crystal  space group  theory  remark  result
MAX-phase Nb2CGa  -  PBEsol  -  unit cell volume (8 atoms) 113.4 Å³
Ga2TeS5  P1  r2SCAN+rVV10  -  unit cell volume 203.8 Å³; number of formula units Z 1; volume per atom 25.47 Å³
monoclinic Nb2Zr2Se7Te  Pm  rev-vdW-DF2  -  unit cell volume 284.6 Å³; number of formula units Z 1; volume per atom 23.71 Å³
SrZn2As2  P-3m1  r2SCAN  -  unit cell volume 111.9 Å³; number of formula units Z 1; volume per atom 22.37 Å³
TiZrCu  I4mm  PBE  -  unit cell volume (Z = 2) 105.1 Å³; volume per atom 17.51 Å³
rhombohedral In6AlAs7  R3m  r2SCAN  -  unit cell volume (hexagonal axes, 42 atoms) 1161 Å³
monoclinic La4FeNiO8  C2/m  PET-OMat-S (machine-learned potential)  doubtful: it relaxed to a cell whose proportions differ from the given one's by over 8%  unit cell volume 397.2 Å³; number of formula units Z 2
rhombohedral SrSnO3  R-3  r2SCAN  -  unit cell volume (hexagonal axes, 30 atoms) 441.4 Å³
monoclinic In6As2Se5S  Pm  r2SCAN+rVV10  -  unit cell volume 387.2 Å³; number of formula units Z 1
monoclinic Al8C3Sn3  C2/m  PBEsol  -  unit cell volume 484.2 Å³; number of formula units Z 2
monoclinic PbCu2SiSe2Te2  C2  HSE06  -  unit cell volume 423.3 Å³; number of atoms in the cell 16
monoclinic CaHOAt  C2/m  PBEsol  -  unit cell volume 344.1 Å³; number of atoms in the cell 16
Dy3AsSe2  Immm  r2SCAN+rVV10  -  unit cell volume 282.8 Å³; number of formula units Z 2; volume per atom 23.57 Å³
MgCd2Ir2Ag  I4mm  r2SCAN-L  -  unit cell volume (Z = 4) 409.9 Å³
hcp Hf  P63/mmc  SevenNet-0 (machine-learned potential)  -  unit cell volume (2 atoms) 44.97 Å³
tetragonal Ba4MgSn  P4/mmm  HISS  -  unit cell volume (Z = 1) 296.4 Å³